Computed values

| formula | space group | functional | remark | result |
|---|---|---|---|---|
| TaNb3V4Al4 | Pmm2 | r2SCAN | - | volume of the conventional unit cell (12 atoms) 186.2 Å³ |
| Zn7NiO8 | R3m, No. 160 | r2SCAN+U | - | volume of the conventional unit cell (hexagonal axes, Z = 3) 565.9 Å³ |
| ZrTa2C3 | P2/m, No. 10 | r2SCAN | - | volume of the conventional unit cell 140.0 Å³; number of atoms in the cell 12 |
| B2 PdAl | - | r2SCAN | - | volume of the conventional unit cell 28.42 Å³; number of atoms in the cell 2; volume per atom 14.21 Å³ |
| BAl4P4As | R3m, No. 160 | PBEsol | - | volume of the conventional unit cell (hexagonal axes) 575.4 Å³; number of atoms in the cell 30 |
| MgCu2SiTe4 | Amm2, No. 38 | PBEsol | - | volume of the conventional unit cell (16 atoms) 438.5 Å³ |
| sulphur (S) | C2, No. 5 | r2SCAN+rVV10 | - | volume of the conventional unit cell (80 atoms) 2013 Å³ |
| C10H8I2N2Pd | C2/c, No. 15 | r2SCAN+rVV10 | - | volume of the conventional unit cell (Z = 4) 1155 Å³ |
| Ge3Sb2Se2Te4 | R3m, No. 160 | rVV10 | - | volume of the conventional unit cell (hexagonal axes) 980.4 Å³; number of formula units Z 3; volume per atom 29.71 Å³ |
| CaGaNO | Pca21, No. 29 | SevenNet-l3i5 (machine-learned potential) | - | volume of the conventional unit cell 229.4 Å³; number of formula units Z 4 |
| CaAs2O6 | P-31m, No. 162 | PBE | - | volume of the conventional unit cell 107.5 Å³; number of atoms in the cell 9 |
| K2NiF4-type K2MgF4 | - | r2SCAN | - | volume of the conventional unit cell 204.6 Å³; number of formula units Z 2 |
| LiMn8O13 | R-3, No. 148 | PBE+U | - | volume of the conventional unit cell (hexagonal axes, Z = 3) 752.4 Å³; volume per atom 11.40 Å³ |
| ZnPb3O4 | P4mm | revPBE+D3(BJ) | - | volume of the conventional unit cell 144.3 Å³; number of atoms in the cell 8; volume per atom 18.04 Å³ |
| Al2BiSbO8 | Cmmm | MACE-MPA-0 (machine-learned potential) | - | volume of the conventional unit cell (Z = 2) 267.1 Å³ |
| SrCu2O2 | I41/amd | rigid-ion Morse (force field) | doubtful: it relaxed to a cell whose proportions differ from the given one's by over 8% | volume of the conventional unit cell 273.4 Å³; number of atoms in the cell 20 |
| wurtzite gallium(III) arsenide | P63mc, No. 186 | PBEsol | - | volume of the conventional unit cell 90.77 Å³; number of formula units Z 2 |
| Li2MnCd2Si3 | Pn-3m, No. 224 | PBE | - | volume of the conventional unit cell (16 atoms) 277.0 Å³; volume per atom 17.31 Å³ |
| In7NP6 | I-4m2, No. 119 | GFN1-xTB (tight binding) | - | volume of the conventional unit cell (Z = 2) 704.5 Å³; volume per atom 25.16 Å³ |
| Sr3Zr2O7 | I4/mmm, No. 139 | r2SCAN | - | volume of the conventional unit cell (24 atoms) 359.0 Å³ |
| Pt3Pd3GeSi2 | P-62m | PET-OMat-S (machine-learned potential) | - | volume of the conventional unit cell (Z = 1) 136.5 Å³ |
| Sc3Ga2N5 | Immm | r2SCAN | - | volume of the conventional unit cell 213.6 Å³; number of formula units Z 2 |
| titanium monoxide (TiO) | P-6m2, No. 187 | PBE | - | volume of the conventional unit cell 19.68 Å³; number of formula units Z 1 |
| iron(II) tantalate (FeTa2O6) | P42/mnm, No. 136 | r2SCAN+U | - | volume of the conventional unit cell 209.3 Å³; number of atoms in the cell 18 |